Computed values

| crystal | theory | remark | result |
|---|---|---|---|
| amorphous Ta73Hf19La8 oxide | r²SCAN+rVV10 | a learned potential made the glass | density ρ 7.72 g/cm3 |
| melt-quenched amorphous zirconium aluminum lanthanum oxide (Zr₀.₅₁Al₀.₃₇La₀.₁₂O₁.₇₅₅) | r²SCAN+rVV10 | a learned potential made the glass | density ρ 4.840 g/cm3; elastic modulus (E) 126.709 GPa; avg. CN of cations 5.818; average bond distance 2.095 angstrom; E_form -3.523 eV/atom |